DFT results

formula	space group	functional	remark	result
Fe2Ni	C2/m, no. 12	r2SCAN	-	volume of the conventional unit cell (6 atoms) 69.38 Å³
La2Fe2S5	Cmc21	r2SCAN	-	volume of the conventional unit cell (Z = 4) 744.5 Å³
YMnRuP2	I-4m2, no. 119	r2SCAN	-	cell volume 153.9 Å³; number of formula units Z 2
MnFe2Ni	Pmmm, no. 47	PBE	doubtful	unit cell volume (4 atoms) 45.15 Å³; volume per atom 11.29 Å³
Sr2N	R-3m, no. 166	r2SCAN	-	unit cell volume (hexagonal axes, Z = 3) 268.1 Å³
HfScZr2Cu4Si8	I4mm	PBEsol	-	volume of the unit cell 481.7 Å³; number of formula units Z 2; volume per atom 15.05 Å³
Ti6GaN	R-3, no. 148	MACE-MPA-0 (machine-learned potential)	-	unit cell volume (hexagonal axes) 366.0 Å³; number of formula units Z 3
LaY5Nb2O14	C2/m, no. 12	PBEsol	-	unit cell volume 575.3 Å³; number of atoms in the cell 44; volume per atom 13.07 Å³